First-principles data

crystal	symmetry	system	functional	surface energy [J/m²]
TaV₂W₂Si₁₀	I4/mmm, tetragonal	(112) surface	r²SCAN	2.3
TiW₄SiB₂	I4/mcm, tetragonal	(110) surface	r²SCAN	3.2